Simulation summary

Compound & Symmetry & Functional & Result \\
\hline
tetragonal MgGa2Ge & P4/mmm & HSE06 hybrid DFT & theoretical band gap 0.00 eV \\
orthorhombic ScAgGa2 & Pnma & r2SCAN meta-GGA & states at the Fermi level per eV per atom of its element (Sc 3d) 0.31; states at the Fermi level per eV per atom of its element (Ag 4d) 0.017; states at the Fermi level per eV per atom of its element (Ga 4s) 0.011; states at the Fermi level per eV per atom of its element (Ga 4p) 0.056 \\
La2MgCSb & P4/mmm & r2SCAN meta-GGA & states at the Fermi level 0.38 per eV per atom \\
single-layer ZrS3 contacted by Au(111) & - & r²SCAN+rVV10 & unrelaxed work of separation 0.584 J/m²; spacing 2.84 Å; work function of the contact 5.21 eV; change of vacuum level on adding the sheet -0.418 eV \\